DFT-r2SCAN gives tetragonal SnCaSi4O10 [P4/ncc] an E$_{hull}$ of 56 meV/atom, an E$_{coh}$ of 6.12 eV atom⁻¹, a volumetric mass density of 3.28 g/cc and a DFT+SOC formation energy of -2.841 eV atom⁻¹.
DFT-r2SCAN predicts that orthorhombic CuNaPO$_{4}$ [#19] has an E$_{hull}$ of 6 meV/atom, an E$_{coh}$ of 4.79 eV atom⁻¹ and a volumetric mass density of 3.63 g/cc.
r²SCAN+rVV10 predicts that orthorhombic AgSm2CsS4 [Cmcm] (remark: 4f levels left out) has an E$_{hull}$ of 5 meV/atom and a volumetric mass density of 5.31 g/cc.
DFT-r2SCAN predicts that trigonal CoLiS$_{2}$ [#164] has an E$_{hull}$ of 0.0 meV/atom, an E$_{coh}$ of 3.95 eV atom⁻¹ and a volumetric mass density of 3.81 g/cc.